First-principles data

Within r2SCAN meta-GGA, ordered InAs0.25P0.75 [Amm2, no. 38] is found to have a powder SHG coefficient of 80.8 pm/V, a maximum SHG coefficient d for parallel pump and harmonic polarizations of 111 pm/V and a Miller's delta of 0.102 pm/V.

Within r2SCAN+rVV10, As4BrKO6 [P6/mmm, no. 191] is found to have an enthalpy of formation of -1.4 eV atom⁻¹.